crystal & space group & method & conventional cell volume [Å³] & number of formula units Z \\
\hline
orthorhombic SiGe & Ama2, No. 40 & DFT (r2SCAN) & 341.5 & 8 \\
tetragonal TaAg2Cu3 & P4mm, No. 99 & DFT-LDA & 82.30 & 1 \\